DFT results

Crystal	Case	Theory	Remark	Result
4H-silicon carbide	Oᵢ–Mg(Si)	DFT-r2SCAN	-	Eb for Mg(Si)⁰ + Oᵢ⁺ -> (Mg(Si)-Oᵢ)⁺ (positive if bound) 1.71 eV; Eb for Mg(Si)⁰ + Oᵢ⁰ -> (Mg(Si)-Oᵢ)⁰ (positive if bound) 1.69 eV; Eb for Mg(Si)⁻ + Oᵢ⁰ -> (Mg(Si)-Oᵢ)⁻ (positive if bound) 1.47 eV; Eb for Mg(Si)²⁻ + Oᵢ⁰ -> (Mg(Si)-Oᵢ)²⁻ (positive if bound) 0.34 eV
zircon (ZrSiO₄)	Hᵢ–V(Si)	PBE0	the host may rearrange around v_Si–H_i(+1); v_Si(0) can rearrange into a lower defect; the host may rearrange around v_Si(0); v_Si can rearrange into a lower defect	Eb for V(Si)⁰ + Hᵢ⁺ -> (V(Si)-Hᵢ)⁺ (positive if bound) 2.19 eV